crystal & symmetry & theory & result \\
\hline
Mn2FeIr & I4/mmm & r2SCAN meta-GGA & unit-cell volume 105.6 Å³; number of atoms in the cell 8 \\
ilmenite-type magnesium metasilicate & - & AM05 & cell volume (hexagonal axes) 266.4 Å³; number of formula units Z 6 \\
B3 aluminum phosphide & - & DFT-LDA & unit cell volume 161.3 Å³; number of formula units Z 4 \\
Al4P3Sb & Amm2 & WC & unit cell volume (16 atoms) 359.1 Å³ \\
MgTeO4 & Cmmm & r2SCAN meta-GGA & conventional cell volume 133.3 Å³; number of formula units Z 2 \\
Cd2Hg2Se3Te & Pm & PBEsol+D3(BJ) & volume of the unit cell 231.3 Å³; number of formula units Z 1; volume per atom 28.92 Å³ \\
C4H20Cl6Ir2O6 & P-1 & r²SCAN+D3(BJ) & unit cell volume 415.8 Å³; number of atoms in the cell 38 \\
NiAs-type magnesium telluride & - & r2SCAN meta-GGA & unit-cell volume (Z = 2) 105.3 Å³; volume per atom 26.33 Å³ \\
InAlAsSb & R3m & SevenNet-0 (machine-learned potential) & unit cell volume (hexagonal axes) 358.7 Å³; number of formula units Z 3; volume per atom 29.89 Å³ \\
AsGaSe2Te & R3m & rev-vdW-DF2 & conventional cell volume (hexagonal axes) 372.4 Å³; number of atoms in the cell 15 \\
CsLiIr2Se4 & P63/mmc & DFT (PBE) & unit cell volume 360.2 Å³; number of formula units Z 2 \\
PdS (palladium sulfide) & P63/mmc & PET-OMat-S (machine-learned potential) & unit cell volume (4 atoms) 65.67 Å³ \\
TaNbC2 & P63/mmc & r2SCAN meta-GGA & volume of the conventional unit cell (8 atoms) 93.60 Å³ \\
Li2Ni3Zn4 & P-3m1 & r2SCAN meta-GGA & volume of the conventional unit cell 106.6 Å³; number of formula units Z 1 \\
TiAs (titanium arsenide) & P63/mmc & r2SCAN meta-GGA & unit cell volume 138.2 Å³; number of atoms in the cell 8 \\
ScHf4TaO12 & P21 & HSE06 hybrid DFT & volume of the unit cell (36 atoms) 407.9 Å³ \\
ordered PbTe0.25Se0.75 & Pm-3m & GFN1-xTB (tight binding) & cell volume 217.5 Å³; number of atoms in the cell 8; volume per atom 27.19 Å³ \\
RbHf7N8 & R-3m & r2SCAN meta-GGA & conventional cell volume (hexagonal axes, Z = 3) 605.8 Å³; volume per atom 12.62 Å³ \\
Ni5FeCo4 & P4/mmm & MEAM (force field) & volume of the unit cell 112.2 Å³; number of formula units Z 1 \\
Ni2HfZrS6 & P3m1 & r²SCAN+rVV10 & conventional cell volume 372.8 Å³; number of formula units Z 2 \\
Zr3O & Im-3 & DFT (PBE) & conventional cell volume 600.0 Å³; number of formula units Z 8 \\
Sr(OH)Cl·2H2O & P4/nmm & r²SCAN+rVV10 & cell volume (Z = 2) 207.0 Å³ \\
Sc3CoP2 & Pnma & r2SCAN meta-GGA & conventional cell volume 401.8 Å³; number of atoms in the cell 24; volume per atom 16.74 Å³ \\
TiSiO4 & P21 & HSE06 hybrid DFT & volume of the unit cell 435.0 Å³; number of atoms in the cell 24; volume per atom 18.13 Å³ \\
VNb7 & P4/mmm & HSE12 & volume of the conventional unit cell (8 atoms) 138.1 Å³ \\
CsHgBr3 & Pm-3m & PBE+D3(BJ) & cell volume V 177.1 Å³; number of formula units Z 1 \\
MnFeNi2P2 & Pmn21 & DFT (PBEsol) & unit cell volume (Z = 2) 127.8 Å³; volume per atom 10.65 Å³ \\
LaHfTaO6 & P312 & PET-OMat-S (machine-learned potential) & unit cell volume 130.8 Å³; number of formula units Z 1; volume per atom 14.53 Å³ \\
MgNb2O4 & Pnnm & r2SCAN meta-GGA & unit cell volume (Z = 2) 156.1 Å³; volume per atom 11.15 Å³ \\
LaCo2SiN & Cmcm & MACE-MPA-0 (machine-learned potential) & conventional cell volume 273.2 Å³; number of atoms in the cell 20; volume per atom 13.66 Å³ \\
La2Zr3Sn4 & P21/c & r2SCAN meta-GGA & cell volume (18 atoms) 476.6 Å³; volume per atom 26.48 Å³ \\
SiC (silicon carbide) & Pnnm & GFN1-xTB (tight binding) & conventional cell volume 92.84 Å³; number of atoms in the cell 8 \\